Simulation summary

Formula & Symmetry & Method & Result \\
\hline
Nb2Sn & I4/mmm & r2SCAN & plasma frequency along the a axis 3.8 eV; plasma frequency ω$_{p}$ along c 4.3 eV \\
CrB-type CaSi & Cmcm & r2SCAN & plasma frequency along the a axis 2.7 eV; ħω_p,b 1.9 eV; plasma frequency ω$_{p}$ along c 3.3 eV \\
Pt-Au-Al compound PtAuAl$_{4}$ & P4/mmm & PBEsol+SOC & ħω_p 7.0 eV; square root of the mean-square Fermi velocity 0.97 ×10⁶ m/s; density of states at the Fermi level for both spins 0.36 per eV per atom; Eliashberg coupling constant λ 0.37; transport e-ph coupling strength (λ$_{tr}$) 0.35; energy below which phonons contribute 50% of the transport coupling constant λ$_{tr}$ 25 meV \\
hafnium sulfide (Hf$_{2}$S) & P6$_{3}$/mmc & r2SCAN & ħω_p 3.0 eV; square root of the mean-square Fermi velocity 0.41 ×10⁶ m/s; density of states at the Fermi level for both spins 0.39 per eV per atom; Eliashberg coupling constant λ 0.30; transport e-ph coupling strength (λ$_{tr}$) 0.35; energy below which phonons contribute 50% of the transport coupling constant λ$_{tr}$ 14 meV \\
Hf-V-Ni compound Hf$_{2}$V$_{3}$Ni & R$\bar{3}$m & PBEsol+SOC & ħω_p 3.1 eV; square root of the mean-square Fermi velocity 0.24 ×10⁶ m/s; density of states at the Fermi level for both spins 0.94 per eV per atom; Eliashberg coupling constant λ 0.54; transport e-ph coupling strength (λ$_{tr}$) 0.55; energy below which phonons contribute 50% of the transport coupling constant λ$_{tr}$ 22 meV \\
titanium tantalum carbide (TiTaC$_{2}$) & P4/mmm & PBEsol+SOC & ħω_p 6.2 eV; square root of the mean-square Fermi velocity 0.73 ×10⁶ m/s; density of states at the Fermi level for both spins 0.29 per eV per atom; Eliashberg coupling constant λ 0.48; transport e-ph coupling strength (λ$_{tr}$) 0.60; energy below which phonons contribute 50% of the transport coupling constant λ$_{tr}$ 34 meV \\
SrGaSi & P-6m2 & r2SCAN & ħω_p 4.1 eV; square root of the mean-square Fermi velocity 0.69 ×10⁶ m/s; density of states at the Fermi level for both spins 0.33 per eV per atom; Eliashberg coupling constant λ 3.78; transport e-ph coupling strength (λ$_{tr}$) 3.42; energy below which phonons contribute 50% of the transport coupling constant λ$_{tr}$ 2.1 meV \\
iron aluminum silicide (Fe$_{3}$AlSi$_{2}$) & P4/mmm & r2SCAN & plasma frequency along the a axis 5.0 eV; plasma frequency ω$_{p}$ along c 4.7 eV \\
La-Pd-Cu compound La$_{4}$Pd$_{12}$Cu & Im$\bar{3}$m & r2SCAN & ħω_p 3.7 eV; square root of the mean-square Fermi velocity 0.71 ×10⁶ m/s; logarithmic average phonon frequency ω$_{log}$ 8.9 meV; Allen–Dynes root-mean-square phonon frequency ω$_{2}$ 12 meV; Eliashberg function moment 2∫ω α²F(ω) dω 17 meV²; phonon energy at 50% of the integrated e-ph coupling strength λ 10 meV \\
Mg-Ag-Au-Zn compound Mg$_{2}$AgAu$_{4}$Zn & P4/mmm & r2SCAN & ħω_p 8.1 eV; square root of the mean-square Fermi velocity 1.30 ×10⁶ m/s; density of states at the Fermi level for both spins 0.25 per eV per atom; Eliashberg coupling constant λ 0.38; transport e-ph coupling strength (λ$_{tr}$) 0.39; energy below which phonons contribute 50% of the transport coupling constant λ$_{tr}$ 6.9 meV \\
Ti$_{6}$Si$_{2}$B & P$\bar{6}$2m & r2SCAN & ħω_p 3.0 eV; square root of the mean-square Fermi velocity 0.32 ×10⁶ m/s; logarithmic average phonon frequency ω$_{log}$ 29 meV; Allen–Dynes root-mean-square phonon frequency ω$_{2}$ 33 meV; Eliashberg function moment 2∫ω α²F(ω) dω 220 meV²; phonon energy at 50% of the integrated e-ph coupling strength λ 29 meV \\